Computed values

La2Pd2O5 (space group P42/m), (110) surface; DFT (r2SCAN); γ_surf 1.26 J/m^2
orthorhombic titanium chromium silicide TiCrSi (space group Pnma); DFT (r2SCAN); average net Bader charge per Ti atom 1.29 e; average net Bader charge per Cr atom 0.24 e; average net Bader charge per Si atom -1.53 e